Computed values

Task: estimate the r²SCAN+U fit to orders result for CrV3O8 (P-1, No. 2).
Answer: spin-wave bandwidth (total-energy mapping method) 201 meV, Curie-Weiss temperature from energy mapping 128 K, T_C^MFA (total-energy mapping) 214 K and spin-wave stiffness D from energy mapping 92 meV Å²